Calculated properties

- iron cobalt silicide Fe₉Co₄Si₃ [P-43m]: r²SCAN density 7.81 g/cm3, E_compound − E_competing phases 32 meV/atom, cohesive energy (E_coh) 4.93 eV per atom, N(EF) 0.54 per eV per atom
- copper chromium selenide CuCrSe₂ [P3m1]: r²SCAN density 5.93 g/cm3, E_compound − E_competing phases 77 meV/atom, cohesive energy (E_coh) 3.65 eV per atom
- In₂TeSe₂ [P3m1]: r²SCAN electron band mass 0.14 mₑ
- indium phosphide InP, (110) thin film, ≈10 Å thick, In → Ga substitution at the outermost In sites: WC calculated Eg 0.00 eV
- silver chromium sulfide AgCrS₂ [R3m]: r2SCAN+rVV10 density 5.15 g/cm3, E_compound − E_competing phases -30 meV/atom, cohesive energy (E_coh) 4.00 eV per atom
- potassium silver oxide KAgO [I4/mmm]: HSE calculated lowest direct bandgap 2.94 eV
- nickel beryllium boride Ni₅Be₄B [P4/mmm]: r²SCAN density 6.65 g/cm3, E_compound − E_competing phases 50 meV/atom, cohesive energy (E_coh) 4.83 eV per atom, N(EF) 0.37 per eV per atom
- TaSbO5 [I4mm]: GGA-PBEsol lowest zone-center optical phonon frequency (negative if imaginary) -154.2 cm⁻¹
- RuCo2PtSi8 [R3m], -3% biaxial strain in the (0001) plane: GGA-PBE volume per atom 14.0 A^3/atom
- nickel iron selenide NiFe₂Se₃ [Pmmn]: GGA-PBEsol net spin moment 0.00 μB per atom
- CeNiZn intermetallic [P-62m]: r²SCAN volume per atom 18.0 A^3/atom
- lutetium plutonium boride Lu₂PuB₂ [P-6m2]: GGA-PBE largest site-resolved magnetic moment 5.17 Bohr magnetons, magnetization 0.00 T, modulus of the electron spin polarization P(EF) 0.0 %, ferromagnetic stabilization energy relative to the lowest competing magnetic order -56 meV per magnetic atom
- ScWC2 [P63/mmc]: GGA-PBE formation energy from the elements -0.38 eV per atom
- LiMg4B3N6 [Im-3m]: r²SCAN density 2.52 g/cm3, E_compound − E_competing phases 197 meV/atom, cohesive energy (E_coh) 4.89 eV per atom
- ZrW3Al2C2 [P3m1]: GGA-PBEsol C33 329.4 GPa, C44 149.5 GPa, νH 0.246, polycrystalline longitudinal sound velocity 5.774 km s⁻¹, shear sound speed (polycrystalline) 3.349 km s⁻¹, Debye temperature from elastic constants 460.7 K
- Li3NbS4 [P-43m]: r²SCAN density 1.80 g/cm3, E_compound − E_competing phases 50 meV/atom, cohesive energy (E_coh) 4.18 eV per atom [measured: Li3NbS4 (rock salt): density = 2.92 g/cm³ (powder, mechanochemically prepared, may contain amorphous phase, gas pycnometry)]